Ba6 Bi1 Ir1 Pt1 [P312]
functional: r²SCAN+rVV10
volume: 50 Å^3/atom

ordered ZnSn0.5Ge0.5P2 [I-4], free carriers (electrons)
functional: HSE06 + SOC
maximum power factor divided by relaxation time at 300 K with a Seebeck coefficient magnitude of at least 100 μV/K: 17 ×10¹⁰ W/(m K² s)

Ba7Ca2Mn3V2O20 [R-3m]
functional: r²SCAN+U
Vzz at the Ca nucleus: -0.76 ×10²¹ V/m²
EFG asymmetry parameter η at the Ca site: 0.01
magnitude of e²qQ/h at the Ca site: 0.749 MHz
highest Ca NQR frequency: 0.160 MHz
Vzz at the V nucleus: -1.66 ×10²¹ V/m²
EFG asymmetry parameter η at the V site: 0.00

In3 Se4 Y1 [R-3m], at 300 K
functional: r²SCAN+rVV10
median mean free path of heat-carrying phonons: 2.7 nm
median group velocity of heat-carrying phonons: 1.6 km s⁻¹
median heat-carrier lifetime: 1.7 ps

Os4 Re1 Zr5 [R-3m]
functional: r²SCAN
net spin moment: 0.0 μB per atom

Ag1 Ba1 Te3 Y1 [Cmcm]
functional: r²SCAN+rVV10
mass density: 6.16 g cm⁻³
decomposition energy ΔEd (compound minus competing phases): -31 meV atom⁻¹
cohesive energy (E_coh): 4.35 eV/atom

La5 Ni1 Te2 [Pbam]
functional: r²SCAN+rVV10
enthalpy of formation: -1.0 eV/atom

Rb2PtCr2Te4 [Fmmm]
functional: HSE
HSE06 mean altermagnetic band splitting: 0.054 eV

H1 Li1 [Fm-3m]
functional: PBE+D3
stiffness matrix element C33: 106 GPa
stiffness matrix element C44: 53.7 GPa
stiffness matrix element C66: 53.7 GPa
experimental value: C44 = 47.2 GPa (0 K, adiabatic, 7Li isotope)

Ru6 W1 [Immm]
functional: mBEEF
calculated Eg: 0.0 eV

Cs4 H10 Mg3 [Cmce]
functional: r²SCAN
elastic constant C11: 43.8 GPa
elastic constant C12: 10.5 GPa
elastic constant C13: 7.4 GPa
elastic constant C22: 39.2 GPa
elastic constant C23: 11.4 GPa
elastic constant C33: 44.0 GPa

SiSe2F5 [C2/m]
functional: r²SCAN+rVV10
elastic constant C44: 18.7 GPa
elastic constant C55: 15.6 GPa
elastic constant C66: 34.0 GPa
elastic constant C15: 0.2 GPa
elastic constant C25: 2.8 GPa
elastic constant C35: -4.1 GPa

In2 Ti1 Zn1 [P4/mmm]
functional: r²SCAN
K0: 94 GPa

Ni2RuIr2 [Immm]
functional: r²SCAN
Vzz at the Ni nucleus: 2.10 ×10²¹ V/m²
EFG asymmetry parameter η at the Ni site: 0.33
magnitude of e²qQ/h at the Ni site: 8.24 MHz
highest Ni NQR frequency: 4.20 MHz
Vzz at the Ru nucleus: 2.49 ×10²¹ V/m²

Ca3 Co1 O6 Rh1 [C2/c]
functional: r²SCAN+U
mass density: 4.81 g cm⁻³
decomposition energy ΔEd (compound minus competing phases): 20 meV atom⁻¹

Al4 Sc1 V2 [I4/mmm]
functional: r²SCAN
elastic constant C11: 203 GPa
elastic constant C12: 90.9 GPa
elastic constant C13: 41.2 GPa
elastic constant C33: 231 GPa
elastic constant C44: 93.0 GPa
elastic constant C66: 115 GPa